Simulation summary

At the r2SCAN+rVV10 level, Nb3SeI3Br4 [P3m1] shows a bromine 4p occupation number per atom of 5.2 and a bromine 4p band centre (filled states only, valence band top at zero) of -3.81 eV.
According to DFT (r2SCAN), CuLa2Pd2 [Immm] has a copper 3d occupation number per atom of 9.7 and a Cu 3d-band center vs. E_F (occupied states) of -2.68 eV.
According to DFT (r2SCAN), LaCH [C2/m] has a hydrogen 1s occupation number per atom of 1.2 and a H 1s-band center vs. E_F (occupied states) of -3.87 eV.
According to r2SCAN+rVV10, Ca2PdSi [R3m] has a palladium 4d occupation number per atom of 9.4, a Pd 4d-band center vs. E_F (occupied states) of -3.73 eV, a silicon 3p occupation number per atom of 3.7 and a Si 3p-band center vs. E_F (occupied states) of -2.44 eV.
According to DFT (r2SCAN), IrPdSr4 [C2/c] has an iridium 5d occupation number per atom of 8.8, an Ir 5d-band center vs. E_F (occupied states) of -1.82 eV, a palladium 4d occupation number per atom of 9.8 and a Pd 4d-band center vs. E_F (occupied states) of -2.48 eV.
According to DFT (r2SCAN), As2BiO8Y [I-4m2] has an yttrium 4d occupation number per atom of 1.1, an yttrium 4d band centre (filled states only, valence band top at zero) of -3.52 eV, a bismuth 6s occupation number per atom of 1.9, a bismuth 6s band centre (filled states only, valence band top at zero) of -7.57 eV, a bismuth 6p occupation number per atom of 1.1 and a bismuth 6p band centre (filled states only, valence band top at zero) of -4.44 eV.
At the r2SCAN+rVV10 level, gratonite (As4Pb9S15) shows a sulfur 3p occupation number per atom of 4.6 and a sulfur 3p band centre (filled states only, valence band top at zero) of -2.37 eV.
At the DFT (r2SCAN) level, Ag4Ba2GeSn3 [P-4m2] shows a tin 5p occupation number per atom of 3.3, a Sn 5p-band center vs. E_F (occupied states) of -2.13 eV, a germanium 4s occupation number per atom of 1.8, a Ge 4s-band center vs. E_F (occupied states) of -7.95 eV, a germanium 4p occupation number per atom of 3.1 and a Ge 4p-band center vs. E_F (occupied states) of -2.34 eV.
According to r2SCAN+U+rVV10, Br6Cs2LiMn [P-3m1] has a cesium 5p occupation number per atom of 6.0, a Cs 5p-band center vs. E_F (occupied states) of -7.04 eV, a manganese 3d occupation number per atom of 5.2, a Mn 3d-band center vs. E_F (occupied states) of -3.93 eV, a bromine 4p occupation number per atom of 5.6 and a Br 4p-band center vs. E_F (occupied states) of -1.86 eV.
According to DFT (r2SCAN), BaGa4O12Sb2 [I4/m] has an antimony 5s occupation number per atom of 0.7, an antimony 5s band centre (filled states only, valence band top at zero) of -7.69 eV, an antimony 5p occupation number per atom of 1.1, an antimony 5p band centre (filled states only, valence band top at zero) of -4.22 eV, an oxygen 2p occupation number per atom of 5.0 and an oxygen 2p band centre (filled states only, valence band top at zero) of -2.21 eV.
At the DFT (r2SCAN) level, Mg14CrAl [Amm2] shows a chromium 3d occupation number per atom of 5.1, a Cr 3d-band center vs. E_F (occupied states) of -2.02 eV, an aluminum 3p occupation number per atom of 3.5 and an Al 3p-band center vs. E_F (occupied states) of -2.66 eV.
At the DFT (r2SCAN) level, CdEuPt [Pnma] shows a europium 5d occupation number per atom of 1.8, a Eu 5d-band center vs. E_F (occupied states) of -2.79 eV, a europium 4f occupation number per atom of 6.8, a Eu 4f-band center vs. E_F (occupied states) of -0.36 eV, a platinum 5d occupation number per atom of 9.2 and a Pt 5d-band center vs. E_F (occupied states) of -2.98 eV.
At the DFT (r2SCAN) level, B7Nb3Ru [Cmcm] shows a niobium 4d occupation number per atom of 4.1, a Nb 4d-band center vs. E_F (occupied states) of -4.13 eV, a ruthenium 4d occupation number per atom of 7.0, a Ru 4d-band center vs. E_F (occupied states) of -4.27 eV, a boron 2p occupation number per atom of 2.5 and a B 2p-band center vs. E_F (occupied states) of -6.05 eV.
According to DFT (r2SCAN), CsCl-type AgLa [Pm-3m] has a lanthanum 5d occupation number per atom of 2.3, a La 5d-band center vs. E_F (occupied states) of -1.72 eV, a lanthanum 4f occupation number per atom of 0.1, a La 4f-band center vs. E_F (occupied states) of -1.47 eV, a silver 4d occupation number per atom of 9.7 and an Ag 4d-band center vs. E_F (occupied states) of -5.05 eV.
At the DFT (r2SCAN) level, MoPt2-type CrNi2 [Immm] shows a chromium 3d occupation number per atom of 5.1, a Cr 3d-band center vs. E_F (occupied states) of -2.33 eV, a nickel 3d occupation number per atom of 8.8 and a Ni 3d-band center vs. E_F (occupied states) of -2.11 eV.
At the DFT (r2SCAN) level, BiIn15 [P-6m2] shows a bismuth 6p occupation number per atom of 3.0 and a Bi 6p-band center vs. E_F (occupied states) of -2.85 eV.
At the r2SCAN+rVV10 level, BaLaS2 [R-3m] shows a barium 5p occupation number per atom of 6.0, a Ba 5p-band center vs. E_F (occupied states) of -14.18 eV, a lanthanum 5d occupation number per atom of 2.1, a lanthanum 4f occupation number per atom of 0.2, a La 4f-band center vs. E_F (occupied states) of -3.08 eV and a sulfur 3p occupation number per atom of 4.9.
According to r2SCAN+rVV10, C14H16N2O3 [P-1] has a nitrogen 2p occupation number per atom of 3.2 and a nitrogen 2p band centre (filled states only, valence band top at zero) of -4.94 eV.
According to DFT (r2SCAN), MgPd2 [Pnma] has a palladium 4d occupation number per atom of 9.6 and a Pd 4d-band center vs. E_F (occupied states) of -2.61 eV.
According to DFT (r2SCAN), Ba5Er8O21Zn4 [I4/m] has a barium 5p occupation number per atom of 5.9, a barium 5p band centre (filled states only, valence band top at zero) of -11.08 eV, an erbium 5d occupation number per atom of 1.3, an erbium 5d band centre (filled states only, valence band top at zero) of -2.79 eV, a zinc 3d occupation number per atom of 9.9 and a zinc 3d band centre (filled states only, valence band top at zero) of -4.93 eV.
At the DFT (r2SCAN) level, Sc3CBi [Cmmm] shows a scandium 3d occupation number per atom of 1.8, a Sc 3d-band center vs. E_F (occupied states) of -2.34 eV, a carbon 2p occupation number per atom of 3.5, a C 2p-band center vs. E_F (occupied states) of -2.92 eV, a bismuth 6s occupation number per atom of 1.7 and a Bi 6s-band center vs. E_F (occupied states) of -11.80 eV.
At the r2SCAN+rVV10 level, MnTe2Y6 [P-62m] shows a tellurium 5p occupation number per atom of 4.4 and a Te 5p-band center vs. E_F (occupied states) of -4.50 eV.
At the DFT (r2SCAN) level, AlFe6Ga2 [C2/m] shows an iron 3d occupation number per atom of 6.8, a Fe 3d-band center vs. E_F (occupied states) of -2.68 eV, a gallium 4s occupation number per atom of 1.2, a Ga 4s-band center vs. E_F (occupied states) of -7.48 eV, a gallium 4p occupation number per atom of 2.7 and a Ga 4p-band center vs. E_F (occupied states) of -3.89 eV.
At the DFT (r2SCAN) level, BCoRh2Y [P4/mmm] shows a boron 2p occupation number per atom of 2.5 and a B 2p-band center vs. E_F (occupied states) of -4.50 eV.
At the DFT (r2SCAN) level, As2Mn2Yb [P-3m1] shows an ytterbium 5d occupation number per atom of 1.9, an ytterbium 4f occupation number per atom of 13.8, an Yb 4f-band center vs. E_F (occupied states) of -0.33 eV, a manganese 3d occupation number per atom of 5.5, a Mn 3d-band center vs. E_F (occupied states) of -3.82 eV and an arsenic 4s occupation number per atom of 1.5.
At the DFT (r2SCAN) level, CaNi2Ir3 [P6/mmm] shows a nickel 3d occupation number per atom of 8.8, a Ni 3d-band center vs. E_F (occupied states) of -1.84 eV, an iridium 5d occupation number per atom of 8.0 and an Ir 5d-band center vs. E_F (occupied states) of -3.09 eV.
According to DFT (r2SCAN), Al6Ca3Cu2Ni [R-3m] has a nickel 3d occupation number per atom of 8.9, a Ni 3d-band center vs. E_F (occupied states) of -1.77 eV, a copper 3d occupation number per atom of 9.7, a Cu 3d-band center vs. E_F (occupied states) of -3.54 eV, an aluminum 3p occupation number per atom of 2.7 and an Al 3p-band center vs. E_F (occupied states) of -2.87 eV.
According to DFT (r2SCAN), Ti4GaPN2 [P-6m2] has a phosphorus 3p occupation number per atom of 3.7, a P 3p-band center vs. E_F (occupied states) of -3.94 eV, a nitrogen 2p occupation number per atom of 4.1 and a N 2p-band center vs. E_F (occupied states) of -5.56 eV.
At the r2SCAN+U+rVV10 level, C12H18Co3N4O18 [P-1] shows a nitrogen 2p occupation number per atom of 3.7, a nitrogen 2p band centre (filled states only, valence band top at zero) of -4.63 eV, a hydrogen 1s occupation number per atom of 0.4, a hydrogen 1s band centre (filled states only, valence band top at zero) of -7.44 eV, a cobalt 3d occupation number per atom of 7.2 and a cobalt 3d band centre (filled states only, valence band top at zero) of -2.31 eV.
According to DFT (r2SCAN), BiPdS [P213] has a sulfur 3p occupation number per atom of 4.6 and a S 3p-band center vs. E_F (occupied states) of -3.65 eV.
According to r2SCAN+rVV10, CoS5Ta2 [Cmcm] has a cobalt 3d occupation number per atom of 7.7, a Co 3d-band center vs. E_F (occupied states) of -2.55 eV, a tantalum 5d occupation number per atom of 3.8, a sulfur 3p occupation number per atom of 4.5 and a S 3p-band center vs. E_F (occupied states) of -3.72 eV.
According to DFT (r2SCAN), Ir8Pd [I4/mmm] has a palladium 4d occupation number per atom of 9.1, a Pd 4d-band center vs. E_F (occupied states) of -3.92 eV, an iridium 5d occupation number per atom of 7.8 and an Ir 5d-band center vs. E_F (occupied states) of -3.95 eV.